Calculated properties

r2SCAN+rVV10 predicts that Tl4Ce3NpS8 (R-3m) has a mean Bader basin volume V_Bader of Tl of 30.9 Å³, a mean Bader basin volume V_Bader of Ce of 20.4 Å³, a mean Bader basin volume V_Bader of Np of 21.2 Å³ and a mean Bader basin volume V_Bader of S of 30.0 Å³. DFT (r2SCAN) predicts that rhombohedral Ce2Ni5Zn2 intermetallic (R-3m) has a mean Bader basin volume V_Bader of Ce of 19.0 Å³, a mean Bader basin volume V_Bader of Ni of 13.5 Å³ and a mean Bader basin volume V_Bader of Zn of 14.2 Å³.